CaLaAgTe3 [No. 11], Te vacancy defect (Vac_Te), on the 2e position, fractional coordinates 0.75, 0.25, 1.0 | r2SCAN+rVV10 with HSE06 band edges (remark: further charges may be stable) | (+/2+) CTL above the VBM: 0.46 eV | (+/2+) CTL below the CBM: 0.79 eV | (0/+) CTL above the VBM: 0.54 eV | (0/+) CTL below the CBM: 0.71 eV
anti-bixbyite trimagnesium dinitride, C substituting for N (C_N), Wyckoff position 8a (0, 0, 0) | HSE | (+/3+) CTL above the VBM: 0.10 eV | (+/3+) CTL below the CBM: 2.65 eV | (0/+) CTL above the VBM: 0.83 eV | (0/+) CTL below the CBM: 1.92 eV | (−/0) CTL above the VBM: 1.62 eV | (−/0) CTL below the CBM: 1.14 eV
magnesium monoxide, defect pair of Li substituting for Mg and Sc substituting for Mg (Li_Mg–Sc_Mg) | r²SCAN (remark: at or just beyond a band edge in HSE06) | (−/0) CTL above the VBM: 6.02 eV
BaCu6Ge2S8 [No. 57], S vacancy defect (Vac_S), Wyckoff 4d, x = 0.42, y = 0.77, z = 0.25 | DD-RSH-CAM (remark: further charges may be stable) | (2−/0) CTL above the VBM: 2.28 eV | (2−/0) CTL below the CBM: 0.30 eV
melt-quenched amorphous Ta0.2857O0.7143, Fe substituting for Ta (Fe_Ta), site-averaged | HSE (remark: this method failed its lab check; a learned potential made the glass) | (2−/0) CTL above the VBM: 1.45 eV | (2−/0) CTL below the CBM: 3.44 eV
Ba3ThSe5S2 [No. 44], P substituting for S (P_S) | HSE | (+/3+) CTL above the VBM: 0.41 eV | (+/3+) CTL below the CBM: 2.07 eV | (0/+) CTL above the VBM: 0.92 eV | (0/+) CTL below the CBM: 1.57 eV | (−/0) CTL above the VBM: 1.21 eV | (−/0) CTL below the CBM: 1.27 eV
aluminium tetraoxycarbide [No. 36], C antisite on the O site (C_O), Wyckoff position 4a (0, 0.2, 0.84) | r2SCAN with HSE06 band edges | (2−/−) CTL above the VBM: 4.57 eV | (2−/−) CTL below the CBM: 0.61 eV
AgCuCdSiS4 [I-4], Ag on Cd's site | r2SCAN with HSE06 band edges | (−/0) CTL above the VBM: 0.16 eV | (−/0) CTL below the CBM: 1.96 eV
C7H7NO6Sr [No. 2], N vacancy defect (Vac_N) | r2SCAN+rVV10 with HSE06 band edges | (−/0) CTL above the VBM: 2.89 eV | (−/0) CTL below the CBM: 1.87 eV
ordered Ga0.25Al0.75N [No. 31], N antisite on the Ga site (N_Ga) | DD-RSH-CAM | (4−/3−) CTL above the VBM: 5.73 eV | (4−/3−) CTL below the CBM: 0.00 eV
gallium monoarsenide, defect pair of O substituting for As and an As vacancy defect (O_As–Vac_As) | HSE (remark: the host may rearrange around O_As–v_As(+2); the host may rearrange around O_As–v_As(0); O_As–v_As can rearrange into a lower defect) | (0/2+) CTL above the VBM: 0.41 eV | (0/2+) CTL below the CBM: 0.93 eV
ordered Ge0.125Si0.875 [No. 215], P substituting for Ge (P_Ge) | r2SCAN with HSE06 band edges | (0/+) CTL above the VBM: 0.94 eV | (0/+) CTL below the CBM: 0.03 eV
hexagonal lanthanum sesquioxide [No. 164], defect pair of Al substituting for La and Ge substituting for La (Al_La–Ge_La) | r²SCAN | (−/+) CTL above the VBM: 2.32 eV | (3−/−) CTL above the VBM: 3.78 eV
CuGeAsS [R3m], Cu vacancy | r2SCAN with HSE06 band edges | (−/0) CTL above the VBM: 0.07 eV | (−/0) CTL below the CBM: 0.32 eV
Ba2YTaO6 [I4/m], O vacancy, site 4e at 0 0 0.26 | DD-RSH-CAM (remark: further charges may be stable) | (+/2+) CTL above the VBM: 4.26 eV | (+/2+) CTL below the CBM: 2.06 eV | (0/+) CTL above the VBM: 5.18 eV | (0/+) CTL below the CBM: 1.14 eV
KTbS2 [No. 166], Cl substituting for S (Cl_S) | r2SCAN+rVV10 with HSE06 band edges (remark: 4f levels left out) | (0/+) CTL above the VBM: 3.13 eV | (0/+) CTL below the CBM: 0.06 eV